Calculated properties

formula & symmetry & theory & average partial charge on zirconium by Bader partitioning [e] \\
\hline
MgZr5 & P4/mmm & r²SCAN & -0.20 \\